{"formula": "monoclinic PtCu₃", "sg": "C2/m", "xc": "DFT-r2SCAN", "mean Cu-site bond distance (CN = 12) [Å]": 2.611}